Computed values

| Formula | Symmetry | Theory | DOS at the Fermi level [per eV per atom] |
|---|---|---|---|
| ScZrS | P4/nmm, No. 129 | r2SCAN | 0.79 |
| PdInBi | F-43m, No. 216 | r2SCAN | 0.36 |